Calculated properties

- MgSeTe₂V₂ (space group #40): r²SCAN+rVV10 magnetic moment 0.00 μB/formula unit
- AgBr₅Cl₄ (space group #82): r²SCAN+rVV10 net moment 0.00 μB/formula unit
- Ag₇Co (space group #69): hybrid DFT (HSE06) (remark: another spin order may be lower) magnetic moment per formula unit 2.01 μB
- Co₃MgSb₃V₂ (space group #9): DFT (r2SCAN) total magnetic moment 0.00 μB per formula unit
- ZnCr2O4 (space group Fd-3m): optB88-vdW (remark: in its own antiferromagnetic order) total magnetic moment 0.00 μB per formula unit
- Pb4MgS5 (space group C2/m): r²SCAN+rVV10 total spin moment 0.00 μB/formula unit
- Ni2Cu2Zn (space group R-3m): optB88-vdW (remark: another spin order may be lower) total magnetic moment per formula unit 0.75 μB
- CoS (space group #216): r²SCAN+rVV10 magnetic moment per formula unit 3.0 μB